At the HSE06 + spin-orbit coupling level, electrons in SrYAgSeS2 (space group Cmcm) shows a thermopower at 600 K for a doping level of 1e+18 cm⁻³ of -571 uV/K, a thermopower at 600 K for a doping level of 1e+19 cm⁻³ of -374 uV/K, a thermopower at 600 K for a doping level of 1e+20 cm⁻³ of -188 uV/K and a thermopower at 600 K for a doping level of 1e+21 cm⁻³ of -60 uV/K.
At the HSE06 + spin-orbit coupling level, mobile holes (h⁺) in sodium monoxide (space group Fm-3m) (remark: The holes are so heavy that they may hop rather than move in bands, which the calculation assumes) shows a thermopower at 600 K for a doping level of 1e+18 cm⁻³ of 971 uV/K, a thermopower at 600 K for a doping level of 1e+19 cm⁻³ of 773 uV/K, a thermopower at 600 K for a doping level of 1e+20 cm⁻³ of 574 uV/K and a thermopower at 600 K for a doping level of 1e+21 cm⁻³ of 376 uV/K.
At the r²SCAN + spin-orbit coupling level, mobile holes (h⁺) in Be2GeSiP4 (space group I-4) shows a thermopower at 600 K for a doping level of 1e+18 cm⁻³ of 627 uV/K, a thermopower at 600 K for a doping level of 1e+19 cm⁻³ of 429 uV/K, a thermopower at 600 K for a doping level of 1e+20 cm⁻³ of 240 uV/K and a thermopower at 600 K for a doping level of 1e+21 cm⁻³ of 84 uV/K.
At the HSE06 + spin-orbit coupling level, holes in LiSbF4 (space group P213) (remark: The holes are so heavy that they may hop rather than move in bands, which the calculation assumes) shows a thermopower at 600 K for a doping level of 1e+18 cm⁻³ of 828 uV/K, a thermopower at 600 K for a doping level of 1e+19 cm⁻³ of 629 uV/K, a thermopower at 600 K for a doping level of 1e+20 cm⁻³ of 430 uV/K and a thermopower at 600 K for a doping level of 1e+21 cm⁻³ of 228 uV/K.
At the HSE06 + spin-orbit coupling level, holes in YAuSn (space group P63mc) shows a thermopower at 600 K for a doping level of 1e+18 cm⁻³ of -20 uV/K, a thermopower at 600 K for a doping level of 1e+19 cm⁻³ of -19 uV/K, a thermopower at 600 K for a doping level of 1e+20 cm⁻³ of -12 uV/K and a thermopower at 600 K for a doping level of 1e+21 cm⁻³ of 11 uV/K.
According to r²SCAN + spin-orbit coupling, mobile holes (h⁺) in tetragonal CsAgCl2 has a thermopower at 600 K for a doping level of 1e+18 cm⁻³ of 746 uV/K, a thermopower at 600 K for a doping level of 1e+19 cm⁻³ of 548 uV/K, a thermopower at 600 K for a doping level of 1e+20 cm⁻³ of 349 uV/K and a thermopower at 600 K for a doping level of 1e+21 cm⁻³ of 151 uV/K.
At the HSE06 + spin-orbit coupling level, mobile holes (h⁺) in Mg2BN2Br (space group C2/c) shows a thermopower at 600 K for a doping level of 1e+18 cm⁻³ of 741 uV/K, a thermopower at 600 K for a doping level of 1e+19 cm⁻³ of 543 uV/K, a thermopower at 600 K for a doping level of 1e+20 cm⁻³ of 346 uV/K and a thermopower at 600 K for a doping level of 1e+21 cm⁻³ of 156 uV/K.
According to r²SCAN + spin-orbit coupling, n-type carriers in BiRuTe (space group P21/c) (remark: The undoped crystal's own electrons and holes change the coefficient by 10 μV/K or more up to 10¹⁹ per cm³ at 600 K and up to 10²⁰ at 900 K, and the second set's often at heavier doping and lower temperature too. Those values hang on the gap, and on giving electrons and holes the same relaxation time. r2SCAN usually makes a gap too narrow. HSE06 gives these bands a gap of 0.76 eV) has a thermopower at 600 K for a doping level of 1e+18 cm⁻³ of -171 uV/K, a thermopower at 600 K for a doping level of 1e+19 cm⁻³ of -390 uV/K, a thermopower at 600 K for a doping level of 1e+20 cm⁻³ of -238 uV/K and a thermopower at 600 K for a doping level of 1e+21 cm⁻³ of -106 uV/K.
According to HSE06 + spin-orbit coupling, mobile holes (h⁺) in GaAl(BO3)2 (space group R-3) has a thermopower at 600 K for a doping level of 1e+18 cm⁻³ of 795 uV/K, a thermopower at 600 K for a doping level of 1e+19 cm⁻³ of 597 uV/K, a thermopower at 600 K for a doping level of 1e+20 cm⁻³ of 400 uV/K and a thermopower at 600 K for a doping level of 1e+21 cm⁻³ of 216 uV/K.
According to r²SCAN + spin-orbit coupling, holes in S4I2O15 (space group P1) (remark: The holes are so heavy that they may hop rather than move in bands, which the calculation assumes) has a thermopower at 600 K for a doping level of 1e+18 cm⁻³ of 713 uV/K, a thermopower at 600 K for a doping level of 1e+19 cm⁻³ of 515 uV/K, a thermopower at 600 K for a doping level of 1e+20 cm⁻³ of 317 uV/K and a thermopower at 600 K for a doping level of 1e+21 cm⁻³ of 118 uV/K.
According to r²SCAN + spin-orbit coupling, mobile holes (h⁺) in YNiBC (space group P4/nmm) (remark: The undoped crystal's own electrons and holes change the coefficient by 10 μV/K or more up to 10²¹ per cm³ at 300 K, up to 10²¹ at 600 K and up to 10²¹ at 900 K, and the second set's often at heavier doping and lower temperature too. Those values, of which some even have their sign reversed, hang on the overlap, and on giving electrons and holes the same relaxation time. r2SCAN can close a real gap. HSE06 gives these bands no gap) has a thermopower at 600 K for a doping level of 1e+18 cm⁻³ of -9 uV/K, a thermopower at 600 K for a doping level of 1e+19 cm⁻³ of -9 uV/K, a thermopower at 600 K for a doping level of 1e+20 cm⁻³ of -9 uV/K and a thermopower at 600 K for a doping level of 1e+21 cm⁻³ of -9 uV/K.
At the r²SCAN + spin-orbit coupling level, n-type carriers in alpha-zinc(II) chloride shows a thermopower at 600 K for a doping level of 1e+18 cm⁻³ of -479 uV/K, a thermopower at 600 K for a doping level of 1e+19 cm⁻³ of -284 uV/K and a thermopower at 600 K for a doping level of 1e+20 cm⁻³ of -114 uV/K.
At the r²SCAN + spin-orbit coupling level, n-type carriers in SiSeS (space group P21/c) shows a thermopower at 600 K for a doping level of 1e+18 cm⁻³ of -711 uV/K, a thermopower at 600 K for a doping level of 1e+19 cm⁻³ of -512 uV/K, a thermopower at 600 K for a doping level of 1e+20 cm⁻³ of -315 uV/K and a thermopower at 600 K for a doping level of 1e+21 cm⁻³ of -126 uV/K.
At the HSE06 level, mobile holes (h⁺) in rhombohedral neodymium oxide fluoride shows a thermopower at 600 K for a doping level of 1e+18 cm⁻³ of 767 uV/K, a thermopower at 600 K for a doping level of 1e+19 cm⁻³ of 569 uV/K, a thermopower at 600 K for a doping level of 1e+20 cm⁻³ of 370 uV/K and a thermopower at 600 K for a doping level of 1e+21 cm⁻³ of 173 uV/K.
According to HSE06 + spin-orbit coupling, mobile holes (h⁺) in BaBi2F8 (space group C2/m) has a thermopower at 600 K for a doping level of 1e+18 cm⁻³ of 696 uV/K, a thermopower at 600 K for a doping level of 1e+19 cm⁻³ of 498 uV/K, a thermopower at 600 K for a doping level of 1e+20 cm⁻³ of 301 uV/K and a thermopower at 600 K for a doping level of 1e+21 cm⁻³ of 114 uV/K.
At the r²SCAN + spin-orbit coupling level, mobile holes (h⁺) in wurtzite cadmium(II) selenide (remark: The undoped crystal's own electrons and holes change the coefficient by 10 μV/K or more up to 10¹⁸ per cm³ at 900 K, and the second set's often at heavier doping and lower temperature too. Those values hang on the gap, and on giving electrons and holes the same relaxation time. r2SCAN usually makes a gap too narrow. HSE06 gives these bands a gap of 1.45 eV) shows a thermopower at 600 K for a doping level of 1e+18 cm⁻³ of 612 uV/K, a thermopower at 600 K for a doping level of 1e+19 cm⁻³ of 415 uV/K, a thermopower at 600 K for a doping level of 1e+20 cm⁻³ of 225 uV/K and a thermopower at 600 K for a doping level of 1e+21 cm⁻³ of 90 uV/K.